| crystal | theory | remark | result | observed |
|---|---|---|---|---|
| TaN on Ga2AsP(001) | r2SCAN with HSE06 band edges | this method failed a lab check: a barrier's change between two contacts on one III–V crystal; this method failed a lab check: a barrier's change between two nitrides or other such compounds on Si or Ge | n-SBH 1.52 eV; p-SBH 0.29 eV | - |
| Cu3Al(100)/CsICl2(11-20) interface | r2SCAN+rVV10 with HSE06 band edges | this method failed a lab check: a barrier's change between two metals on one substrate | n-SBH 1.53 eV; p-SBH 1.68 eV | - |
| Ni(111)/Li3As(0001) interface | r2SCAN+rVV10 with HSE06 band edges | this method failed a lab check: a barrier's change between two metals on one substrate | n-SBH -0.33 eV; p-SBH 1.42 eV | - |
| PdSn4/InGaP2(110) interface | r2SCAN with HSE06 band edges | this method failed its lab check | n-SBH 0.97 eV; p-SBH 0.76 eV | - |
| film of Rh(001) on CuAlO2(01−12) (delafossite type) | r2SCAN+rVV10 with HSE06 band edges | - | n-SBH 2.09 eV | - |
| PdGe on CdTe(110) | r2SCAN with HSE06 band edges | this method failed a lab check: a barrier's change between two contacts on one III–V crystal; this method failed a lab check: a barrier's change between two nitrides or other such compounds on Si or Ge | n-SBH 0.164 eV; p-SBH 1.08 eV | - |
| PtSi on Si(111), with segregated Au | r2SCAN with HSE06 band edges | this method failed its lab check | n-SBH 0.70 eV; p-SBH 0.42 eV | - |
| Zr/AlGaAs2(110) interface | r2SCAN with HSE06 band edges | this method failed a lab check: a barrier's change between two contacts on one III–V crystal; this method failed a lab check: a barrier's change between two nitrides or other such compounds on Si or Ge | n-SBH 0.71 eV; p-SBH 1.03 eV | - |
| Pd4Se(001)/CaWO4(001) interface | r2SCAN+rVV10 with HSE06 band edges | this method failed a lab check: a barrier's change between two metals on one substrate | n-SBH 1.15 eV; p-SBH 4.43 eV | - |
| film of Ni(001) on WO3(010) (monoclinic tungsten trioxide type) | r2SCAN+rVV10 with HSE06 band edges | - | n-SBH 0.01 eV | - |
| NbC/H-terminated diamond(001) interface | r2SCAN with HSE06 band edges | this method failed its lab check | n-SBH 4.64 eV; p-SBH 0.65 eV | - |
| monolayer phosphorene on VS2 | r2SCAN+rVV10 with HSE06 band edges | this method failed a lab check: a barrier's change between two contacts, against spectra | n-SBH 1.29 eV; p-SBH 0.227 eV | - |
| Sb(0001)/Si(111) interface | r2SCAN+rVV10 with HSE06 band edges | this method failed a lab check: a barrier's change between two metals on one substrate | n-SBH 0.63 eV; p-SBH 0.48 eV | Sb on Si: Schottky barrier for electrons = 0.3 eV (100 to 200 K, n-type, polycrystalline contact, (111) and (100) faces, C-V), Schottky barrier for holes = 0.6 eV ((111) face, p-type Si, core-level photoemission) |
| YCu5(0001)/GaF3(0001) interface | r2SCAN+rVV10 with HSE06 band edges | this method failed a lab check: a barrier's change between two metals on one substrate | n-SBH 0.24 eV; p-SBH 7.52 eV | - |
| film of Au(111) on HfO2(101) (tetragonal zirconia structure) | r2SCAN+rVV10 with HSE06 band edges | - | n-SBH 2.90 eV | Au on HfO2: Schottky barrier for electrons = 3.7 eV (ALD film on (100) Si, internal photoemission) |
| a-HfTiO4/Ge insulator-semiconductor interface | r2SCAN with hybrid band edges | a learned potential made the glass; this method failed its lab check | conduction band discontinuity (HfTiO4 relative to Ge) 1.588 eV; valence band discontinuity (barrier for holes) 2.921 eV | - |
| PrCd(110)/BeF2(10-11) interface | r2SCAN+rVV10 with HSE06 band edges | this method failed a lab check: a barrier's change between two metals on one substrate; 4f levels left out | n-SBH 1.68 eV; p-SBH 9.39 eV | - |
| TaN/CdS(0001) interface | r2SCAN with HSE06 band edges | this method failed a lab check: a barrier's change between two contacts on one III–V crystal; this method failed a lab check: a barrier's change between two nitrides or other such compounds on Si or Ge | n-SBH 0.09 eV; p-SBH 2.08 eV | - |
| TaIr/β-Ga2O3(100) interface | r2SCAN with HSE06 band edges | this method failed its lab check | n-SBH 0.09 eV; p-SBH 4.09 eV | - |
| TiPdGe/ZnO(10-10) interface | r2SCAN with HSE06 band edges | this method failed its lab check | n-SBH -0.22 eV; p-SBH 2.72 eV | - |
| Rh/O-terminated diamond(111) interface | r2SCAN with HSE06 band edges | this method failed its lab check | n-SBH 3.85 eV; p-SBH 1.45 eV | - |
| In(101) on LaAlO3(10−10) (rhombohedral perovskite structure) | r2SCAN+rVV10 with HSE06 band edges | - | n-SBH 1.37 eV | - |
| CoSi2/Si(111) interface, with Y segregation | r2SCAN with HSE06 band edges | this method failed its lab check | n-SBH 0.57 eV; p-SBH 0.55 eV | - |
| CoAl/CdTe(001) interface | r2SCAN with HSE06 band edges | this method failed a lab check: a barrier's change between two contacts on one III–V crystal; this method failed a lab check: a barrier's change between two nitrides or other such compounds on Si or Ge | n-SBH 0.38 eV; p-SBH 0.86 eV | - |
| Pt(111) on TiO2(101) (rutile structure) | r2SCAN+rVV10 with HSE06 band edges | - | n-SBH 0.880 eV | Pt on TiO2: Schottky barrier for electrons = 0.73 eV (8 nm thin film, I-V) |
| film of Pb(001) on CaWO4(001) (scheelite type) | r2SCAN+rVV10 with HSE06 band edges | - | n-SBH 0.957 eV | - |
| Ba3SnO(100)/tetragonal GeO2(100) interface | r2SCAN+rVV10 with HSE06 band edges | this method failed a lab check: a barrier's change between two metals on one substrate | n-SBH -0.536 eV; p-SBH 4.29 eV | - |
| PdGa5/AlGaAs2(110) interface | r2SCAN with HSE06 band edges | this method failed its lab check | n-SBH 1.13 eV; p-SBH 0.61 eV | - |
| ScGa/α-Ga2O3(0001) interface | r2SCAN with HSE06 band edges | this method failed its lab check | n-SBH -0.05 eV; p-SBH 4.68 eV | - |
| film of RuAl(110) on TeO2(100) (paratellurite type) | r2SCAN+rVV10 with HSE06 band edges | - | n-SBH 1.89 eV | - |
| Fm-3m YH2(110) on R-3m LaSb5O12(10-14) | r2SCAN+rVV10 with HSE06 band edges | this method failed a lab check: a barrier's change between two metals on one substrate | n-SBH 1.39 eV; p-SBH 3.32 eV | - |
| VPt/InGaAs2(001) interface | r2SCAN with HSE06 band edges | this method failed its lab check | n-SBH 0.08 eV; p-SBH 0.44 eV | - |